First-principles data

formula	space group	system	functional	result
Rh4Sn5	Fmmm	-	HSE06	density of states within about 0.4 eV of the Fermi level 0.286 states/eV per atom
NbSe5	-	sheet	PBEsol	density of states within about 0.4 eV of the Fermi level 0.339 states/eV per atom
SrPd2Sn	C2/m	-	PBEsol	density of states within about 0.4 eV of the Fermi level 0.527 states/eV per atom; highest zone-centre vibration of the computed cell 196.4 cm⁻¹
Cs2TaF2Br4	C2/m	neutral V_F defect, 36-atom cell	PBEsol	density of states within about 0.4 eV of the Fermi level 0.391 states/eV per atom